Simulation summary

Crystal & Symmetry & Functional & ε$_{elec}$ from r2SCAN & experiment \\
\hline
Cu$_2$BeGeSe$_4$ & I-4 & r2SCAN meta-GGA & 10.34 & - \\
Y3ScO6 & Ia-3 & r2SCAN meta-GGA & 3.89 & - \\
LiCdBS$_3$ & Cc & r2SCAN meta-GGA & 5.16 & - \\
chalcopyrite AgGaTe$_2$ & - & r2SCAN meta-GGA & 9.92 & electronic permittivity = 11.86 (in the basal plane, 300 K) \\
BeSiB$_2$O$_6$ & Fdd2 & r2SCAN meta-GGA & 2.90 & - \\
Ga$_4$GeSb$_2$Se & I-42m & r2SCAN meta-GGA & 14.80 & - \\
Ag$_2$ZnSiO$_4$ & Pc & r2SCAN meta-GGA & 4.04 & - \\
P4S6 & P21/m & r2SCAN meta-GGA & 5.02 & - \\